DFT results

We ran r2SCAN meta-GGA on HfO2 [P42/nmc] and found that its unit cell volume is 65.60 Å³ and its number of formula units Z is 2.
We ran r2SCAN meta-GGA on Mg<sub>2</sub>SrP<sub>2</sub> [I4/mmm] and found that its unit cell volume (10 atoms) is 226.3 Å³.
We ran r2SCAN meta-GGA on InAsF<sub>6</sub> [R-3] and found that its unit cell volume (hexagonal axes, 24 atoms) is 363.4 Å³.
We ran r²SCAN+U on CuAg<sub>2</sub>Cs<sub>3</sub>F<sub>9</sub> [C2/m] and found that its unit cell volume is 498.6 Å³ and its number of formula units Z is 2.